| Formula | Symmetry | Functional | Result |
|---|---|---|---|
| 2H-AgGaO2 | - | DFT-PBEsol | cell volume 95.44 Å³; number of atoms in the cell 8; volume per atom 11.93 Å³ |
| Rb2TeCl6 | I4/m | DFT-PBEsol | volume of the unit cell (Z = 2) 533.5 Å³; volume per atom 29.64 Å³ |
| In6Zr | #225 | AM05 | conventional cell volume 691.0 Å³; number of atoms in the cell 28 |
| TaTiSi2 | Cmmm | DFT-PBE | conventional cell volume 122.8 Å³; number of formula units Z 2; volume per atom 15.35 Å³ |
| BeS2Zn | #115 | DFT-r2SCAN | volume of the unit cell 67.56 Å³; number of atoms in the cell 4 |
| stannite Cu2MnS4Sn | #121 | r2SCAN+rVV10 | conventional cell volume (Z = 2) 320.9 Å³ |
| ordered Ba0.75Sr0.25ZnIn | #6 | DFT-PBEsol | unit cell volume 328.3 Å³; number of atoms in the cell 12 |
| GaTaTe4 | #10 | PBE+D3(BJ) | volume of the conventional unit cell 163.0 Å³; number of atoms in the cell 6; volume per atom 27.17 Å³ |
| Co2Fe3Ni7 | #115 | DFT-r2SCAN | conventional cell volume 130.2 Å³; number of formula units Z 1 |
| MoSeTe | #164 | PET-OMat-S+D3(BJ) (machine-learned potential) | unit cell volume 131.9 Å³; number of formula units Z 2; volume per atom 21.99 Å³ |
| GaIn2O6Sc | #146 | DFT-PBEsol | unit-cell volume (hexagonal axes, 30 atoms) 348.5 Å³; volume per atom 11.62 Å³ |
| SrAu3Ge | P4mm | DFT-PBE | unit cell volume (5 atoms) 114.3 Å³ |